Computed values

HgCd3Te4 (P-4m2) / r2SCAN + spin-orbit coupling (remark: The undoped crystal's own electrons and holes change the coefficient by 10 μV/K or more up to 10¹⁸ per cm³ at 600 K and up to 10¹⁹ at 900 K, and the second set's often at heavier doping and lower temperature too. Those values, of which some even have their sign reversed, hang on the gap, and on giving electrons and holes the same relaxation time. r2SCAN usually makes a gap too narrow. HSE06 gives these bands a gap of 0.84 eV) / intrinsic σ/τ along the a axis at 300 K: 8.6e-05 ×10¹⁸ per Ω m s / intrinsic σ/τ along the a axis at 600 K: 0.027 ×10¹⁸ per Ω m s / intrinsic σ/τ along the a axis at 900 K: 0.22 ×10¹⁸ per Ω m s / intrinsic σ/τ along c at 300 K: 8.4e-05 ×10¹⁸ per Ω m s / intrinsic σ/τ along c at 600 K: 0.026 ×10¹⁸ per Ω m s / intrinsic σ/τ along c at 900 K: 0.21 ×10¹⁸ per Ω m s